DFT results

We ran PET-OMat-S (machine-learned potential) on Mn2InSbO6 [R3] (remark: not the ground state) and found that its unit-cell volume (hexagonal axes, 30 atoms) is 372.2 Å³.
When intermetallic Cs3Pt2Hg7 [I4/mmm] is calculated with r2SCAN+rVV10, the cell volume is 829.4 Å³, the number of formula units Z is 2 and the volume per atom is 34.56 Å³.
When WMoO6 [I4/mmm] is calculated with MACE-MPA-0 (machine-learned potential), the cell volume (32 atoms) is 458.4 Å³.
We ran r2SCAN meta-GGA on the tin germanide Sn3Ge5 [P-3] and found that its unit cell volume (80 atoms) is 2183 Å³.
We ran rigid-ion Morse (force field) on SrSnO3 [P4/mbm] and found that its unit cell volume is 133.9 Å³ and its number of atoms in the cell is 10.
When In3BN2As2 [Cm] is calculated with DFT (PBEsol), the conventional cell volume is 286.1 Å³ and the number of atoms in the cell is 16.
When α-germanium(II) selenide [Pnma] is calculated with DFT-LDA, the unit cell volume (8 atoms) is 174.3 Å³.
We ran r2SCAN meta-GGA on the rubidium gold iodide Rb4AuI3 [Cmmm] and found that its conventional cell volume (Z = 2) is 779.5 Å³ and its volume per atom is 48.72 Å³.
We ran PET-OMat-S (machine-learned potential) on As1 In3 P2 [C2221] and found that its unit cell volume (Z = 4) is 659.2 Å³.
When the calcium magnesium fluoride CaMg2F6 [P-31m] is calculated with HSE06 hybrid DFT, the volume of the conventional unit cell (Z = 1) is 113.7 Å³ and the volume per atom is 12.63 Å³.
When Hg1 S5 Te1 Zn5 [P3m1] is calculated with optB88-vdW, the unit cell volume (Z = 1) is 271.8 Å³ and the volume per atom is 22.65 Å³.
We ran r2SCAN meta-GGA on Al1 N1 Nd2 O3 [I4mm] and found that its conventional cell volume (14 atoms) is 172.5 Å³ and its volume per atom is 12.32 Å³.